DFT-PBEsol gives La₂Cu₂GeAl (space group P6̄m2) a resistivity times mean free path, ρλ (in the basal plane) of 14.21 10⁻¹⁶ Ω m², a resistivity times mean free path, ρλ (along c) of 26.46 10⁻¹⁶ Ω m², a Poisson's ratio (Hill average) of 0.339, a longitudinal speed of sound in a polycrystal of 4.152 km/s, a transverse speed of sound in a polycrystal of 2.050 km/s and an elastic Debye temperature of 244.7 K.

r²SCAN+D3(BJ)-ATM predicts that cubic ReO3 (space group Pm-3m) (+1.5% uniaxial strain along [111]) has a resistivity times mean free path, ρλ (in the basal plane) of 13.14 10⁻¹⁶ Ω m², a resistivity times mean free path, ρλ (along c) of 12.75 10⁻¹⁶ Ω m², an energy relative to the unstrained cell of 1.888 meV/atom and a uniaxial stress, positive in tension of 3.102 GPa.